First-principles data

r²SCAN gives Ga2Sn2S5 [Pna2_1] a magnetic moment of 0.00 μB/formula unit.
r²SCAN gives VRu2Pd [P4/mmm] a net moment per formula unit of 0.00 μB.